Calculated properties

Calculations on Ba2VSe5 [Cm, monoclinic] with r2SCAN+rVV10 yield a N(EF) of 0.22 per eV per atom.